Calculated properties

TiAl2 [I41/amd] by DFT (PBE) -> unit cell volume (24 atoms) 382.6 Å³
Zn2SnSeTe2 [P3m1, trigonal] by DFT (PBEsol) -> unit cell volume 179.6 Å³, number of atoms in the cell 6
InZrLiCa [F-43m, cubic] by HSE12s+SOC -> unit cell volume 384.7 Å³, number of formula units Z 4, volume per atom 24.05 Å³
HfCrTe [P4/nmm, tetragonal] by r2SCAN+rVV10 -> unit cell volume (Z = 2) 130.4 Å³
In2AgCu [P-6m2] by r2SCAN meta-GGA -> unit cell volume (Z = 1) 76.87 Å³, volume per atom 19.22 Å³
Pt2BiP3 [P21] by DFT (PBEsol) -> unit cell volume 212.7 Å³, number of atoms in the cell 12
perovskite calcium ferrate(IV) [Pnma, orthorhombic] by DFT (PBE) -> unit cell volume 213.2 Å³, number of formula units Z 4
RuNiF6 [P312, trigonal] by r2SCAN meta-GGA -> unit cell volume 92.51 Å³, number of formula units Z 1, volume per atom 11.56 Å³
GaInAg2Pt4 [P4/mmm, tetragonal] by r2SCAN meta-GGA -> unit cell volume 258.3 Å³, number of formula units Z 2, volume per atom 16.14 Å³
CsBiF6 (caesium hexafluorobismuthate) [R-3, rhombohedral] by DFT-LDA -> unit cell volume (hexagonal axes) 395.7 Å³, number of atoms in the cell 24, volume per atom 16.49 Å³
C8H8BrNO2 [P21, monoclinic] by r2SCAN+D3(BJ) -> unit cell volume (Z = 2) 411.1 Å³
TiNbO4 [I-4m2] by vdW-DF -> unit cell volume (Z = 2) 155.3 Å³, volume per atom 12.94 Å³
Zn4SnO5 [R3m, rhombohedral] by DFT (PBEsol) -> unit cell volume (hexagonal axes, Z = 3) 385.4 Å³, volume per atom 12.85 Å³
Al7Mn3 [P3m1] by PET-OMat-S (machine-learned potential) -> unit cell volume 146.6 Å³, number of atoms in the cell 10, volume per atom 14.66 Å³
MgPtGa [P-6m2] by DFT-LDA -> unit cell volume (Z = 1) 47.34 Å³, volume per atom 15.78 Å³
ZnHg2MgTe4 [Cm, monoclinic] by DFT (PBEsol) -> unit cell volume 522.2 Å³, number of formula units Z 2, volume per atom 32.64 Å³
Li5NBr2 [Immm, orthorhombic] by DFT (PBEsol) -> unit cell volume 269.2 Å³, number of formula units Z 2
TaSbS5 [I4mm, tetragonal] by DFT (PBE) -> unit cell volume (14 atoms) 525.8 Å³, volume per atom 37.56 Å³
MnBaNa2F6 [R3, rhombohedral] by r2SCAN+U -> unit cell volume (hexagonal axes) 449.7 Å³, number of atoms in the cell 30
GaZnMn2Ge2 [Cmcm, orthorhombic] by r2SCAN meta-GGA -> unit cell volume (24 atoms) 358.8 Å³
ZnNd2Sb4 [P-4m2, tetragonal] by r2SCAN+rVV10 -> unit cell volume 191.5 Å³, number of formula units Z 1
NaO2I [C2/c] by DFT (PBEsol) -> unit cell volume (Z = 4) 258.6 Å³
MnNiGa2 [P4/mmm] by MS2 -> unit cell volume 49.90 Å³, number of atoms in the cell 4, volume per atom 12.47 Å³
Ti2MgO4 [P41212, tetragonal] by r2SCAN meta-GGA -> unit cell volume (Z = 4) 305.2 Å³